- PdSe4V in R-3m: r2SCAN ΔHf -0.54 eV per atom
- B4KPt4 in I4/m: r2SCAN ΔHf -0.26 eV per atom
- Ca2Pd5Zn4 in Fmmm: r2SCAN ΔHf -0.59 eV per atom
- B2IrN2NiY2 in P-4m2: r2SCAN ΔHf -1.30 eV per atom
- La2Rh7 in R-3m: r2SCAN ΔHf -0.48 eV per atom
- Nb3CoAl3Ga2 in P-62m: MACE-MPA-0 (machine-learned potential) ΔHf -0.39 eV per atom
- Li2Mn(CO3)(PO4) in P-1: r²SCAN+U ΔHf -2.22 eV per atom
- AlIn3Ti6Zn2 in I4mm: PET-OMAD-S (machine-learned potential) ΔHf -0.24 eV per atom
- FeTa6W5 in Immm: r2SCAN ΔHf -0.07 eV per atom
- rock-salt InSe in Fm-3m: r2SCAN ΔHf -0.55 eV per atom [lab value: InSe (phase not stated): formation enthalpy = -28.2 kcal/mol (298 K, combustion calorimetry)]
- Br3H2IU2 in P3m1: r²SCAN+rVV10 ΔHf -1.28 eV per atom
- C2CoGd in Amm2: r2SCAN ΔHf -0.33 eV per atom